First-principles data

tetragonal Bi₂OS₂ in P4/nmm, No. 129 was studied in vdW-DF-cx, where its volume of the unit cell (Z = 2) equals 220.4 Å³.

Ti2Si3C5 in P3m1 was studied in GGA-PBEsol, where its unit cell volume (10 atoms) equals 113.7 Å³.